Computed values

formula, symmetry, system, expt., functional, remark, result
InAu4Pd, C2/m, "neutral vacant Pd site (VPd), supercell of 36 atoms", -, r²SCAN, -, average nearest-neighbor outward relaxation at the defect site -0.041 Å; maximum host-atom displacement 0.082 Å
WMgC2, R-3m, (01-12)-oriented surface, -, r²SCAN, -, γ_surf 1.43 J m-2
MgCaSr2Se4, P2/m, at T = 600 K, -, r2SCAN+rVV10, -, frequency at which the normalised accumulated lattice thermal conductivity for 100 nm crystallites reaches 50% 62 1/cm; frequency at which the normalised accumulated lattice thermal conductivity for 100 nm crystallites reaches 90% 139 1/cm
TiZr2Sc3N6, C2/m, -, -, r²SCAN, -, Sc 3d PDOS at EF (states/eV/Sc atom) 0.25; Zr 4d PDOS at EF (states/eV/Zr atom) 0.40; Ti 3d PDOS at EF (states/eV/Ti atom) 1.17; N 2p PDOS at EF (states/eV/N atom) 0.091
Ga2PtPd6, Fmmm, -, -, r²SCAN, -, real relative permittivity (n² − k²) at 633 nm -9.6; imaginary part of the dielectric constant at a wavelength of 633 nm 17
ordered GeS0.75Se0.25, P4/mmm, -, -, r²SCAN, -, average volume per atom 20.2 A^3/atom
Ga2Te3, I41md, +1.5% biaxial strain in the (001) plane, -, r²SCAN, -, static relative permittivity 9.2
Co2GeS4, Fd-3m, -, -, r²SCAN, -, E_f -0.39 eV per atom
BiYO, P4/nmm, -, -, r2SCAN+rVV10, -, calculated density 7.80 g cm⁻³; formation energy ΔEcp relative to the most competing phases 40 meV atom⁻¹; cohesive energy per atom 5.70 eV per atom; density of states at the Fermi level 0.18 per eV per atom
VSn2Br6, P21/c, -, -, r2SCAN+U+rVV10, -, principal EFG component Vzz at the Sn site -8.74 ×10²¹ V/m²; Sn quadrupolar asymmetry parameter ηQ 0.66; principal EFG component Vzz at the V site 0.76 ×10²¹ V/m²; V quadrupolar asymmetry parameter ηQ 0.67; absolute value of the nuclear quadrupole coupling constant of vanadium 0.959 MHz; highest pure quadrupole resonance frequency of vanadium 0.196 MHz
PtTa2S2Se4, P3m1, -, -, rev-vdW-DF2, -, average volume per atom 21.6 A^3/atom
SnSc2Ag3Se6, C2/m, -, -, r²SCAN, -, average volume per atom 22.5 A^3/atom
ordered Bi2Te1.5S1.5, R3m, -, -, HSE06 + spin-orbit coupling, -, undoped thermopower S at 600 K with relaxation time inversely proportional to the DOS -47 μV/K; undoped thermopower S at 900 K with relaxation time inversely proportional to the DOS -71 μV/K
SnGa8Ag6, R-3, -, -, r²SCAN, -, Ag 4d PDOS at EF (states/eV/Ag atom) 0.058; Ga 4s PDOS at EF (states/eV/Ga atom) 0.11; Ga 4p PDOS at EF (states/eV/Ga atom) 0.33; Sn 5s PDOS at EF (states/eV/Sn atom) 0.078; Sn 5p PDOS at EF (states/eV/Sn atom) 0.63
Al2CuPt2CrTi2, P-4m2, -, -, r²SCAN, -, Ti 3d PDOS at EF (states/eV/Ti atom) 0.47; Cr 3d PDOS at EF (states/eV/Cr atom) 0.78; Pt 5d PDOS at EF (states/eV/Pt atom) 0.17; Cu 3d PDOS at EF (states/eV/Cu atom) 0.090; Al 3p PDOS at EF (states/eV/Al atom) 0.15
GeSeTe, Pmm2, "sheet, 2 layers", -, rVV10, doubtful, electron work function 4.86 eV
LaVP2O8, C2, -, -, r2SCAN+U, -, Curie–Weiss temperature -4.7 K
Ag2ZnSnTe4, I-42m, -, -, r2SCAN+rVV10, -, average volume per atom 31.6 A^3/atom
GeP2S6, R3, at T = 600 K, -, r2SCAN+rVV10, -, median vg of heat-carrying phonons along the κ_max direction 3.0 km/s; median relaxation time τ of the heat carriers in the direction of maximum thermal conductivity 8.8 ps
GdRbSe2, R-3m, -, -, r2SCAN+rVV10, -, bulk modulus K 40 GPa
Ni2Ru3CoSc6, I4mm, -, -, SevenNet-l3i5 (machine-learned potential), -, G_VRH 34.33 GPa; Hill-averaged Young's modulus 94.18 GPa; highest Gamma-point phonon wavenumber of the calculated cell 264.4 1/cm; ΔE_mix vs. P4/mmm Sc3Ru2Ni and P4/mmm Sc3Co2Ni -15.79 meV atom⁻¹; isotropic Poisson ratio (VRH) 0.372; longitudinal sound speed in the polycrystalline material 5.121 km/s
C12H13N3O4S, P-1, -, -, r2SCAN+rVV10, -, me* at 3° from b 3.3 m_0; electron effective mass at 7° from the normal to the bc plane 15 m_0
FeO (iron monoxide), I41/acd, transition: Néel, "FeO (wüstite, Fm-3m): Néel temperature = 198 K (iron-deficient Fe1-xO)", "HSE06 fit to orders, Monte Carlo", -, antiferromagnetic ordering temperature T_N by HSE06 total-energy mapping 169 K
Hf(SeO3)2 (hafnium(IV) selenite), Pa-3, -, -, r2SCAN+rVV10, -, bulk modulus K 37 GPa
Mg2SiO4 (dimagnesium silicate), P-3m1, at T = 600 K, -, r²SCAN, -, lattice heat conductivity 4.8 W/m·K; lattice thermal conductivity κ_pure of isotopically pure material 4.8 W/m·K; phonon thermal conductivity for a grain size of 100 nm 4.2 W/m·K; thermal diffusivity due to phonons 1.4 mm²/s; isochoric heat capacity per unit volume 3.52 MJ/(m³ K); mode-heat-capacity-weighted average anharmonic linewidth as a percentage of frequency 3.1
ScZr2NbC4, P2/m, -, -, r²SCAN, -, E_f -0.85 eV per atom
HfAu4Ga, Cmmm, -, -, r²SCAN, -, principal EFG component Vzz at the Hf site -18.1 ×10²¹ V/m²; absolute value of the nuclear quadrupole coupling constant of hafnium 1473 MHz; highest pure quadrupole resonance frequency of hafnium 315 MHz; principal EFG component Vzz at the Ga site -1.24 ×10²¹ V/m²; Ga quadrupolar asymmetry parameter ηQ 0.60
TaO2 (tantalum(IV) oxide), I41/a, at T = 300 K, -, r²SCAN, -, cutoff frequency for 50% of the phonon heat transport 70 1/cm; cutoff frequency for 90% of the phonon heat transport 220 1/cm
Sr2Mo2O7, R3m, "j: 0.2, double counting: following, bands: r2scan, kelvin: 600", -, r2SCAN+DMFT at 600 K with J = 0.2 eV, -, magnetic-ion PDOS normalized to the total DOS at the poorer DMFT gap edge (0 when the gap is absent or determined by a wide band) 0.00 %
Zn4AuMg, Cmcm, -, -, r²SCAN, -, wavelength of the reflectance dip 510 nm; R at the reflectance dip 76 %
Cd3Na2Br8, C2/m, -, -, r2SCAN+rVV10, -, electron effective mass along [010] 0.31 m_0; effective electron mass at 17° to the ab-plane normal 0.32 m_0; me* (17° from [100]) 0.38 m_0
hexagonal HfB2(11-20) on orthorhombic Zr2Se(100), -, -, -, r2SCAN+rVV10, -, W_sep 3.04 J m-2; shortest interatomic distance across the interface 2.21 Å; work function of HfB2 minus that of Zr2Se 0.45 eV